1. MnFeHfSi2 [I-4m2], neutral Fe vacancy, 25-atom cell: PBEsol density of states within about 0.4 eV of the Fermi level 0.672 states/eV per atom, spin polarisation near the Fermi level -24.04 %, net spin moment of the cell 14.5 μB, largest spin moment on one atom 2.006 μB
2. anti-ThCr2Si2-type La₂BiO₂, O-site B (B_O), doped with 10% boron: HSE06 density of states within about 0.4 eV of the Fermi level 0.150 states/eV per atom
3. orthorhombic La₂BiTe [Cmme, no. 67], +1.5% (001) biaxial strain: r2SCAN density of states within about 0.4 eV of the Fermi level 0.537 states/eV per atom, energy relative to the unstrained cell 4.840 meV/atom, mean in-plane stress, positive in tension 1.405 GPa
4. Y3PSe2 [C2/m]: LDA density of states within about 0.4 eV of the Fermi level 0.419 states/eV per atom
5. tetragonal Mn₂RuGa₃ [P4/mmm, no. 123]: optB88-vdW density of states within about 0.4 eV of the Fermi level 0.770 states/eV per atom, spin polarisation near the Fermi level -26.59 %, largest spin moment on one atom 2.764 μB
6. Ca3HfPd4 [P4/mmm], neutral Pd vacancy (8-fold site), 32-atom cell: r2SCAN (remark: doubtful) density of states within about 0.4 eV of the Fermi level 0.492 states/eV per atom
7. orthorhombic La₂Co₅PtAl₄ [Cmmm, no. 65]: r2SCAN density of states within about 0.4 eV of the Fermi level 0.655 states/eV per atom, spin polarisation near the Fermi level -33.80 %, largest spin moment on one atom 1.301 μB
8. TaSn2S4Se2 [P-3m1], Pb substituting for Sn, 1 in 8: HISS density of states within about 0.4 eV of the Fermi level 0.200 states/eV per atom